Calculated properties

Formula; Symmetry; Theory; Remark; Result
Sr2FeN2; C2/m; r2SCAN shifted to the HSE06 gap; -; "calculated onset above band gap 0.26 eV; onset of direct absorption at 10 per μm 2.32 eV; direct absorption at 589 nm 5.4 per μm; efficiency of an ideal solar cell 0.5 μm thick by direct absorption 23.1 %"
Os2OF8; #12; r2SCAN+rVV10 shifted to the HSE06 gap; -; "calculated onset above band gap 0.19 eV; onset of direct absorption at 10 per μm 3.41 eV; direct absorption at 589 nm 0.00 per μm; efficiency of an ideal solar cell 0.5 μm thick by direct absorption 2.2 %"
Rb2Cu2USe4; #12; r2SCAN+rVV10 shifted to the HSE06 gap; -; "calculated onset above band gap 0.30 eV; onset of direct absorption at 10 per μm 2.43 eV; direct absorption at 589 nm 2.0 per μm; efficiency of an ideal solar cell 0.5 μm thick by direct absorption 19.4 %"
BaV4O8; #12; r2SCAN+U shifted to the HSE06 gap; -; "calculated onset above band gap 0.00 eV; onset of direct absorption at 10 per μm 1.85 eV; direct absorption at 589 nm 16 per μm; efficiency of an ideal solar cell 0.5 μm thick by direct absorption 29.0 %"
K2AgAlAs2; #72; r2SCAN+rVV10 shifted to the HSE06 gap; -; "calculated onset above band gap 0.24 eV; onset of direct absorption at 10 per μm 2.61 eV; direct absorption at 589 nm 3.6 per μm; efficiency of an ideal solar cell 0.5 μm thick by direct absorption 25.3 %"
Zr2O3; #62; r2SCAN shifted to the HSE06 gap; -; "calculated onset above band gap 0.61 eV; onset of direct absorption at 10 per μm 1.78 eV; direct absorption at 589 nm 41 per μm; efficiency of an ideal solar cell 0.5 μm thick by direct absorption 15.0 %"
ordered Ba0.5Sr0.5RuO4; #148; r2SCAN shifted to the HSE06 gap; -; "calculated onset above band gap 0.02 eV; onset of direct absorption at 10 per μm 2.81 eV; direct absorption at 589 nm 0.00 per μm; efficiency of an ideal solar cell 0.5 μm thick by direct absorption 7.5 %"
RbFeSeS; C2/m; r2SCAN+rVV10 shifted to the HSE06 gap; -; "calculated onset above band gap 0.12 eV; onset of direct absorption at 10 per μm 2.48 eV; direct absorption at 589 nm 0.00 per μm; efficiency of an ideal solar cell 0.5 μm thick by direct absorption 15.8 %"
Na6WN4; #186; r2SCAN shifted to the HSE06 gap; -; "calculated onset above band gap 0.32 eV; onset of direct absorption at 10 per μm 4.05 eV; direct absorption at 589 nm 0.00 per μm; efficiency of an ideal solar cell 0.5 μm thick by direct absorption 4.3 %"
CuInS2; #62; r2SCAN shifted to the HSE06 gap; -; "calculated onset above band gap 0.14 eV; onset of direct absorption at 10 per μm 2.14 eV; direct absorption at 589 nm 9.0 per μm; efficiency of an ideal solar cell 0.5 μm thick by direct absorption 29.4 %"
PbGdCuS3; Cmcm; r2SCAN shifted to the HSE06 gap; -; "calculated onset above band gap 0.14 eV; onset of direct absorption at 10 per μm 3.16 eV; direct absorption at 589 nm 0.00 per μm; efficiency of an ideal solar cell 0.5 μm thick by direct absorption 9.4 %"
Tl3Pr2TbS6; #12; r2SCAN+rVV10 shifted to the HSE06 gap; 4f levels left out; "calculated onset above band gap 0.80 eV; onset of direct absorption at 10 per μm 3.77 eV; direct absorption at 589 nm 0.00 per μm; efficiency of an ideal solar cell 0.5 μm thick by direct absorption 3.5 %"
SrMoON2; Pmc21; r2SCAN shifted to the HSE06 gap; -; "calculated onset above band gap 0.37 eV; onset of direct absorption at 10 per μm 2.23 eV; direct absorption at 589 nm 4.2 per μm; efficiency of an ideal solar cell 0.5 μm thick by direct absorption 20.2 %"
Ga2PoSe2; #109; r2SCAN+rVV10 shifted to the HSE06 gap; -; "calculated onset above band gap 0.17 eV; onset of direct absorption at 10 per μm 2.59 eV; direct absorption at 589 nm 0.00 per μm; efficiency of an ideal solar cell 0.5 μm thick by direct absorption 15.0 %"
Cs2RbOsO4; #5; r2SCAN shifted to the HSE06 gap; -; "calculated onset above band gap 0.16 eV; onset of direct absorption at 10 per μm 4.05 eV; direct absorption at 589 nm 0.94 per μm; efficiency of an ideal solar cell 0.5 μm thick by direct absorption 10.0 %"
Re3HS4; C2/m; r2SCAN shifted to the HSE06 gap; -; "calculated onset above band gap 0.46 eV; onset of direct absorption at 10 per μm 2.85 eV; direct absorption at 589 nm 0.00 per μm; efficiency of an ideal solar cell 0.5 μm thick by direct absorption 11.0 %"
FeV3Sb2(PO4)6; #1; r2SCAN+U shifted to the HSE06 gap; -; "calculated onset above band gap 0.07 eV; onset of direct absorption at 10 per μm 4.71 eV; direct absorption at 589 nm 0.00 per μm; efficiency of an ideal solar cell 0.5 μm thick by direct absorption 9.5 %"
YTa3Se6; #182; r2SCAN shifted to the HSE06 gap with spin–orbit coupling; -; "calculated onset above band gap 0.64 eV; onset of direct absorption at 10 per μm 1.75 eV; direct absorption at 589 nm 32 per μm; efficiency of an ideal solar cell 0.5 μm thick by direct absorption 14.5 %"
Na3Li2TcO6; C2/m; r2SCAN shifted to the HSE06 gap; -; "calculated onset above band gap 0.20 eV; onset of direct absorption at 10 per μm 2.99 eV; direct absorption at 589 nm 0.00 per μm; efficiency of an ideal solar cell 0.5 μm thick by direct absorption 6.0 %"
Cs2Ce2PaS6; #12; r2SCAN+rVV10 shifted to the HSE06 gap; -; "calculated onset above band gap 0.03 eV; onset of direct absorption at 10 per μm 4.69 eV; direct absorption at 589 nm 6.0 per μm; efficiency of an ideal solar cell 0.5 μm thick by direct absorption 21.3 %"
BaErCuTe2Se; #63; r2SCAN+rVV10 shifted to the HSE06 gap; 4f levels left out; "calculated onset above band gap 0.63 eV; onset of direct absorption at 10 per μm 3.04 eV; direct absorption at 589 nm 2.0 per μm; efficiency of an ideal solar cell 0.5 μm thick by direct absorption 15.0 %"
As2Se3; #164; r2SCAN+rVV10 shifted to the HSE06 gap; -; "calculated onset above band gap 0.16 eV; onset of direct absorption at 10 per μm 1.32 eV; direct absorption at 589 nm 49 per μm; efficiency of an ideal solar cell 0.5 μm thick by direct absorption 26.1 %"
Cs3Sr(AsO4)2; #12; r2SCAN shifted to the HSE06 gap; -; "calculated onset above band gap 0.03 eV; onset of direct absorption at 10 per μm 2.20 eV; direct absorption at 589 nm 0.00 per μm; efficiency of an ideal solar cell 0.5 μm thick by direct absorption 16.2 %"
LaCuTeS; #166; r2SCAN+rVV10 shifted to the HSE06 gap; -; "calculated onset above band gap 0.47 eV; onset of direct absorption at 10 per μm 2.78 eV; direct absorption at 589 nm 0.26 per μm; efficiency of an ideal solar cell 0.5 μm thick by direct absorption 15.6 %"
CoMn2SiO4; Cm; r2SCAN+U shifted to the HSE06 gap; -; "calculated onset above band gap 0.29 eV; onset of direct absorption at 10 per μm 1.89 eV; direct absorption at 589 nm 23 per μm; efficiency of an ideal solar cell 0.5 μm thick by direct absorption 22.9 %"
CsRb2AlBi2; #72; r2SCAN shifted to the HSE06 gap with spin–orbit coupling; -; "calculated onset above band gap 0.02 eV; onset of direct absorption at 10 per μm 1.36 eV; direct absorption at 589 nm 22 per μm; efficiency of an ideal solar cell 0.5 μm thick by direct absorption 9.0 %"
CaAs2S4; P1; r2SCAN+rVV10 shifted to the HSE06 gap; -; "calculated onset above band gap 0.04 eV; onset of direct absorption at 10 per μm 2.61 eV; direct absorption at 589 nm 4.4 per μm; efficiency of an ideal solar cell 0.5 μm thick by direct absorption 22.1 %"
Co2Mn3O8; #31; r2SCAN+U shifted to the HSE06 gap; -; "calculated onset above band gap 0.08 eV; onset of direct absorption at 10 per μm 2.70 eV; direct absorption at 589 nm 0.00 per μm; efficiency of an ideal solar cell 0.5 μm thick by direct absorption 13.1 %"
Fe5Ti3O12; #1; r2SCAN+U shifted to the HSE06 gap; -; "calculated onset above band gap 0.15 eV; onset of direct absorption at 10 per μm 2.97 eV; direct absorption at 589 nm 0.99 per μm; efficiency of an ideal solar cell 0.5 μm thick by direct absorption 22.5 %"
IrSb2; P21/c; r2SCAN shifted to the HSE06 gap; -; "calculated onset above band gap 0.52 eV; onset of direct absorption at 10 per μm 1.45 eV; direct absorption at 589 nm 33 per μm; efficiency of an ideal solar cell 0.5 μm thick by direct absorption 16.3 %"
Ba3ScBi3; #64; r2SCAN+rVV10 shifted to the HSE06 gap; -; "calculated onset above band gap 0.17 eV; onset of direct absorption at 10 per μm 1.85 eV; direct absorption at 589 nm 21 per μm; efficiency of an ideal solar cell 0.5 μm thick by direct absorption 28.3 %"
Na2Tl2OsO6; C2/m; r2SCAN shifted to the HSE06 gap; -; "calculated onset above band gap 0.15 eV; onset of direct absorption at 10 per μm 0.87 eV; efficiency of an ideal solar cell 0.5 μm thick by direct absorption 5.6 %"